Calculated properties

Cu4CaSi3 (space group P4/mmm); r²SCAN; bare Drude plasma energy 6.12 eV; minimum principal-axis bare plasma energy ħω_p,min 5.57 eV; first (lowest) plasmon energy 16.01 eV; LSPR quality factor −ε′/ε″ (λ = 633 nm) 1.3; solar absorptance αs (opaque) 34 %; luminous transmittance T_lum for a 10 nm thin film 55 %
InPtRhHf (space group I-4m2); r²SCAN; average net Bader charge per Hf atom 1.76 e; average net Bader charge per Rh atom -0.87 e; average net Bader charge per Pt atom -1.35 e; average net Bader charge per In atom 0.46 e
Cr2TiB2 (space group I4/mmm); r²SCAN; worst-axis ρ0λ 13.0 ×10⁻¹⁶ Ω m²
AlIr2Ni2NaRbSi3 (space group P4mm); r2SCAN+rVV10; net magnetization 0.0 μB per atom
Fe2TiB4 (space group Immm); r²SCAN; worst-axis ρ0λ 15.1 ×10⁻¹⁶ Ω m²; spin polarization of the current -3 %
NiMg2SbO6 (space group P21/m); r2SCAN+U; Curie temp. 8.3 K; TMF 56 K; θCW 56 K; width of the magnon spectrum 60 meV
AlInCu2Rh2Ti2 (space group P-4m2); r²SCAN; calculated bandgap energy 0.0 eV
NbLa3Sb5 (space group P63/mcm); r2SCAN+rVV10; real dielectric function ε1(633 nm) 3.0; imaginary dielectric function ε2(633 nm) 17